1. Ru₄ScZr₃ in Im3̄m, No. 229: GGA-PBEsol unit cell volume (16 atoms) 266.0 Å³
2. IrRu₂Li in P3m1, No. 156: r²SCAN volume of the conventional unit cell 55.12 Å³, number of atoms in the cell 4, volume per atom 13.78 Å³
3. SnGeSi14 in Cm: PET-OMat-S (machine-learned potential) unit-cell volume 684.3 Å³, number of atoms in the cell 32, volume per atom 21.38 Å³
4. AlGaTe₂ in Pmn2₁, No. 31: r²SCAN unit-cell volume 264.0 Å³, number of formula units Z 2
5. Al₂Ca₅Sb₆ in Pbam, No. 55: r²SCAN cell volume 763.1 Å³, number of formula units Z 2
6. MoP2 in Cmc21: r²SCAN unit-cell volume 177.1 Å³, number of formula units Z 4
7. Cd2SrAs2 in P-3m1: GGA-PBEsol cell volume V (Z = 1) 124.9 Å³
8. SnGeO4 in P321: PET-OMAD-S (machine-learned potential) unit-cell volume 244.2 Å³, number of formula units Z 2
9. CoMgO₂ in Cm, No. 8: rigid-ion Morse (force field) (remark: not the ground state) unit-cell volume (Z = 8) 384.7 Å³
10. CdAu₂SiTe₄ in I4̄2m, No. 121: OFR2 volume of the conventional unit cell 483.6 Å³, number of formula units Z 2, volume per atom 30.23 Å³
11. Ir₄Os₂Cr in P6₃/mmc, No. 194: r²SCAN unit cell volume (Z = 2) 195.6 Å³
12. Ga₂AlLa in P3̄m1, No. 164: PET-MAD-S 1.6 (machine-learned potential) unit-cell volume 183.8 Å³, number of atoms in the cell 8
13. HoKS₂ in P6₃/mmc, No. 194: r²SCAN+rVV10 unit cell volume 201.2 Å³, number of formula units Z 2, volume per atom 25.15 Å³
14. Nb₃TaRb₄N₈ in P4̄, No. 81: GGA-PBEsol volume of the unit cell 307.9 Å³, number of formula units Z 1
15. In₂Ca in P6₃/mmc, No. 194: PET-MAD-S 1.6 (machine-learned potential) volume of the conventional unit cell 162.4 Å³, number of atoms in the cell 6
16. B2 TiRu: GGA-PBE volume of the conventional unit cell (Z = 1) 29.21 Å³, volume per atom 14.60 Å³
17. Ag3In2 in P-3m1: r²SCAN conventional cell volume (Z = 1) 105.5 Å³
18. AgZrNS in Pmmn: r²SCAN volume of the unit cell 134.7 Å³, number of atoms in the cell 8
19. RhIr₃Cr₁₂ in Fm3̄, No. 202: SevenNet-l3i5 (machine-learned potential) cell volume (64 atoms) 802.5 Å³
20. AlPd₂Hf₂ in P4/mbm, No. 127: r²SCAN cell volume V 181.5 Å³, number of formula units Z 2, volume per atom 18.15 Å³
21. W₃Zr₅ in P4/mmm, No. 123: SevenNet-l3i5 (machine-learned potential) (remark: doubtful: it relaxed to a cell whose proportions differ from the given one's by over 8%) unit cell volume 162.8 Å³, number of formula units Z 1
22. MoTi₃ZrHfN₆ in Cm, No. 8: GGA-PBEsol unit cell volume (24 atoms) 244.9 Å³, volume per atom 10.21 Å³
23. Nb3Al8 in C2/m: GGA-PBE conventional cell volume (22 atoms) 356.5 Å³
24. alpha-quartz-type GaAsO₄ in P3₁21, No. 152: GGA-PBEsol volume of the unit cell 248.9 Å³, number of atoms in the cell 18